With LDA, we obtain for Ir2InSn (P4/mmm) a unit cell volume of 66.02 Å³, a number of atoms in the cell of 4 and a volume per atom of 16.50 Å³.
With HSE, we obtain for cubic Ni3Sb (Pm-3m) a unit cell volume of 49.88 Å³ and a number of atoms in the cell of 4.
With r²SCAN, we obtain for W3TcSi8 (P4/mmm) a cell volume (12 atoms) of 159.5 Å³.
With r²SCAN, we obtain for monoclinic CsSbS2 (P2_1/c) a conventional cell volume (Z = 4) of 540.2 Å³ and a volume per atom of 33.76 Å³.
With r²SCAN, we obtain for MgLa2Zn3 (P4/mmm) a volume of the unit cell of 139.7 Å³ and a number of formula units Z of 1.
Calculations on monoclinic TeSe2 (C2/m) with rVV10 yield a unit cell volume of 171.5 Å³ and a number of atoms in the cell of 6.
With SCAN, we obtain for bcc gold a volume of the unit cell (2 atoms) of 34.25 Å³.
With r²SCAN, we obtain for NiMnSc2O6 (P21/c) a conventional cell volume (Z = 2) of 195.2 Å³ and a volume per atom of 9.760 Å³.
Calculations on Ag3Al2GaSe6 (P31m) with rev-vdW-DF2 yield a conventional cell volume of 260.1 Å³ and a number of atoms in the cell of 12.
With LDA, we obtain for NbRuSb half-Heusler a volume of the conventional unit cell of 223.8 Å³ and a number of formula units Z of 4.
Calculations on monoclinic LiCeI3 (P2_1/m) with r2SCAN+U yield a unit-cell volume of 386.0 Å³ and a number of atoms in the cell of 10.
With SevenNet-l3i5 (machine-learned potential), we obtain for chalcopyrite CdGeP2 (I-42d) a unit cell volume (Z = 4) of 370.8 Å³.
Calculations on α-SnO (P4/nmm) with PBE+D3(BJ) yield a conventional cell volume (Z = 2) of 69.83 Å³ and a volume per atom of 17.46 Å³.
With vdW-DF3-opt2, we obtain for TiO2 (Pna21) a cell volume V (12 atoms) of 289.8 Å³.
Calculations on MnF4 (Cmce) with r2SCAN+U yield a cell volume (20 atoms) of 234.0 Å³.
With r2SCAN+rVV10, we obtain for hexagonal KTi3Sn2Sb3 (P6/mmm) a unit cell volume of 461.2 Å³ and a number of atoms in the cell of 18.
With B3LYP, we obtain for trigonal Y2ScN3 (P-3m1) a unit cell volume of 82.74 Å³ and a number of formula units Z of 1.
Calculations on monoclinic LaHS2 (P2_1/m) with SevenNet-0 (machine-learned potential) yield a unit cell volume (8 atoms) of 177.8 Å³.
Calculations on LaFeS3 (Pm-3m) with GGA-PBE yield a conventional cell volume (5 atoms) of 96.78 Å³.
With PET-OMat-S (machine-learned potential), we obtain for orthorhombic TiNiGe2 (Pmn2_1) a unit cell volume (8 atoms) of 119.6 Å³ and a volume per atom of 14.95 Å³.
Calculations on hexagonal silicon carbide (P-6m2) with HSE yield a cell volume (Z = 12) of 249.1 Å³.
Calculations on MgNbCu2 (Fm-3m) with GGA-PBEsol yield a unit cell volume of 232.8 Å³, a number of atoms in the cell of 16 and a volume per atom of 14.55 Å³.
With GGA-PBE, we obtain for orthorhombic AgCuAu2Sn2 (Immm) a unit cell volume of 238.8 Å³ and a number of atoms in the cell of 12.
Calculations on CaF2-type platinum dialuminide with r²SCAN yield a volume of the conventional unit cell (12 atoms) of 205.9 Å³.